Calculations on Al1 Ga1 Mg1 Se1 Te3 [P1, #1] with DFT-r2SCAN yield a r²SCAN bandgap excluding SOC of 1.95 eV.

With DFT-r2SCAN, we obtain for In1 O9 P3 [Cc, #9] an electron effective mass me* at 17° from a of 0.57 m_e, an electron m* at 17° relative to the a–b plane normal of 0.62 m_e and a me*[010] of 0.63 m_e.

Calculations on conduction electrons in Dy1 Pd1 Sb1 [P63mc, #186] with DFT-HSE06 yield a peak relaxation-time-normalized power factor at room temperature of 9.2 ×10¹⁰ W/(m K² s), a peak relaxation-time-normalized power factor at 600 K of 24 ×10¹⁰ W/(m K² s) and a peak relaxation-time-normalized power factor at 900 K of 33 ×10¹⁰ W/(m K² s).

Calculations on tetragonal CuGaSe2(110) on cubic CuCl(110) with DFT-HSE06 (remark: this method missed its lab check) yield a valence band offset (CuGaSe2 relative to CuCl) of 0.35 eV and a conduction band offset (CuGaSe2 relative to CuCl) of -0.63 eV.